DFT results

PBE predicts that Ni2GaAl2Pb5 [Imm2] has a magnetic moment per formula unit of 0.00 μB.
r2SCAN predicts that Ti2Mn3Al [P4/mmm] has a magnetic moment per formula unit of 0.00 μB.
r²SCAN+rVV10 gives YTh2Sn2S3 [I4/mmm] a magnetic moment per formula unit of 0.00 μB.
r²SCANh predicts that Ca16HfGe15O48 [P-1] has a magnetic moment per formula unit of 0.00 μB.
r2SCAN predicts that Zr2CoSn2 [C2/m] has a magnetic moment per formula unit of 0.00 μB.
r2SCAN predicts that BaAl2HfO6 [C2] has a magnetic moment per formula unit of 0.00 μB.
r²SCAN+rVV10 predicts that In3ClF2 [P2_1/m] has a magnetic moment per formula unit of 0.00 μB.
r2SCAN predicts that TaVPt6 [P4/mmm] has a magnetic moment per formula unit of 0.00 μB.